Computed values

Ca2AuSb in Fm-3m | r2SCAN+rVV10 | unit cell volume (Z = 4): 412.8 Å³ | volume per atom: 25.80 Å³
GaAl2Sb3 in P3m1 | PBE | unit cell volume (Z = 1): 181.0 Å³
TiHf4 in R-3m | MACE-MPA-0 (machine-learned potential) | unit cell volume (hexagonal axes): 325.3 Å³ | number of formula units Z: 3 | volume per atom: 21.69 Å³
zinc-blende GeSi in F-43m | HSE06+D3 | unit cell volume (8 atoms): 165.8 Å³
CsTaB$_2$O$_6$ in Cm, monoclinic | r2SCANh | unit cell volume (20 atoms): 291.0 Å³
Lu$_4$FeSbO$_{10}$ in P2$_1$/c, monoclinic | r2SCAN+U | unit cell volume: 842.2 Å³ | number of atoms in the cell: 64 | volume per atom: 13.16 Å³
ordered Mg$_{0.5}$Zn$_{0.5}$O in P3m1, trigonal | MACE-MPA-0 (machine-learned potential) | unit cell volume: 49.04 Å³ | number of atoms in the cell: 4
PtSnS in Pca2$_1$, orthorhombic | SevenNet-0 (machine-learned potential) | unit cell volume (Z = 4): 237.9 Å³
rock-salt aluminum nitride | PBEsol | unit cell volume: 66.11 Å³ | number of atoms in the cell: 8
Rb$_3$MnF$_6$ in I4/mmm, tetragonal | PBEsol | unit cell volume: 375.7 Å³ | number of atoms in the cell: 20
NaSH (sodium hydrosulfide) in Pbcm, orthorhombic | PBEsol | unit cell volume (12 atoms): 197.2 Å³ | volume per atom: 16.43 Å³
YScIn$_2$N$_4$ in P4mm, tetragonal | PBEsol | unit cell volume: 101.8 Å³ | number of formula units Z: 1
Sr4SeO3 in Pm-3m | PBE | unit cell volume: 173.7 Å³ | number of formula units Z: 1
RbCl (rubidium chloride) in Pm$\bar{3}$m, cubic | PBE | unit cell volume (2 atoms): 63.98 Å³ | volume per atom: 31.99 Å³
RbHIF$_7$ in P$\bar{1}$, triclinic | r2SCAN | unit cell volume: 298.6 Å³ | number of formula units Z: 2
LiLaCu$_4$Ge$_4$ in P4mm, tetragonal | PBEsol | unit cell volume (10 atoms): 169.8 Å³
Co8Fe4SnSi3 in Pm-3m | SevenNet-0 (machine-learned potential) | unit cell volume: 186.5 Å³ | number of formula units Z: 1
Cu$_4$Zn$_2$SiGeSe$_6$Te$_2$ in Pm, monoclinic | r2SCAN | unit cell volume: 364.1 Å³ | number of formula units Z: 1
TiO(OH)2·H2O in Cm | r2SCAN+rVV10 | unit cell volume: 350.3 Å³ | number of formula units Z: 4
CdZnTe$_2$ in P$\bar{4}$m2, tetragonal | PBE+D3(BJ) | unit cell volume: 125.3 Å³ | number of formula units Z: 1
MnPt$_2$Zn in Pmmm, orthorhombic | r2SCAN | unit cell volume (Z = 1): 57.76 Å³
NbOF$_2$ in P4/mmm, tetragonal | SevenNet-l3i5 (machine-learned potential) | unit cell volume (Z = 1): 67.82 Å³
NaNb$_4$In in P4/nmm, tetragonal | r2SCAN+rVV10 | unit cell volume: 249.0 Å³ | number of formula units Z: 2 | volume per atom: 20.75 Å³
CaAg$_2$In in I4/mmm, tetragonal | r2SCAN+D3(BJ)-ATM | unit cell volume: 168.9 Å³ | number of atoms in the cell: 8